* gadolinium oxychloride (GdOCl) [P4/nmm]: r2SCAN with the gap of HSE06, with independent particles film's extinction coefficient k at 193 nm 0.11, film's refractive index n at 193 nm 2.53
* HgIn<sub>4</sub>P<sub>5</sub> [I-4]: r2SCAN+rVV10, with independent particles film's extinction coefficient k at 193 nm 2.47, film's refractive index n at 193 nm 1.50, thickness for an optical density of 3 at 193 nm 44 nm
* Ge4SiO4Te2Se4 [I-4]: r2SCAN with the gap of HSE06, with independent particles film's extinction coefficient k at 193 nm 1.38, film's refractive index n at 193 nm 2.30
* Ti4GaSn [P-6m2]: r2SCAN+rVV10, with independent particles film's extinction coefficient k at 193 nm 2.17, film's refractive index n at 193 nm 1.99
* GdNiGa<sub>3</sub> [I4mm]: r2SCAN, with independent particles film's extinction coefficient k at 193 nm 2.34, film's refractive index n at 193 nm 1.16
* RuBe<sub>3</sub> [Pmma]: r2SCAN with the gap of HSE06, with independent particles film's extinction coefficient k at 193 nm 2.06, film's refractive index n at 193 nm 1.88, thickness for an optical density of 3 at 193 nm 52 nm
* MgRuF<sub>6</sub> [R-3]: r2SCAN with the gap of HSE06, with independent particles film's extinction coefficient k at 193 nm 0.65, film's refractive index n at 193 nm 1.99
* La2PtCu3 [Fmmm]: r2SCAN, with independent particles film's extinction coefficient k at 193 nm 1.86, film's refractive index n at 193 nm 1.15